Within DFT (r2SCAN), Zr2ScN3 in P-3m1, no. 164 is found to have a unit cell volume (Z = 1) of 70.98 Å³ and a volume per atom of 11.83 Å³.

Al4Br7 in R-3m, no. 166 was studied in DFT (LDA), where its unit cell volume (hexagonal axes) equals 1890 Å³, its number of formula units Z equals 6 and its volume per atom equals 28.64 Å³.

AlAs in Pa-3, no. 205 was studied in DFT-PBE, where its unit cell volume (Z = 8) equals 346.3 Å³.

Within DFT (r2SCAN), CuNi5Ge2 in R-3m, no. 166 is found to have a unit cell volume (hexagonal axes) of 269.1 Å³, a number of formula units Z of 3 and a volume per atom of 11.21 Å³.